First-principles data

CdO6Sr2U (P2_1/c) / DFT-r2SCAN (remark: without LO-TO splitting) / maximum zone-center phonon frequency (no LO-TO splitting): 718 1/cm